r2SCAN run on benitoite-type TlGe3TaO9 (remark: signs depend on the cell's orientation) finished: e22 component of the piezoelectric stress tensor = -0.14 C m⁻²
r2SCAN+rVV10 and r2SCAN run on AgMg2GaTe4 (space group I-42m, #121) (remark: signs depend on the cell's orientation) finished: e14 component of the piezoelectric stress tensor = -0.11 C m⁻², e36 component of the piezoelectric stress tensor = -0.06 C m⁻²
r2SCAN+rVV10 and r2SCAN run on AgIn3P2Se2 (space group P-4m2, #115) (remark: signs depend on the cell's orientation) finished: e15 component of the piezoelectric stress tensor = 0.18 C m⁻², e31 component of the piezoelectric stress tensor = 0.15 C m⁻²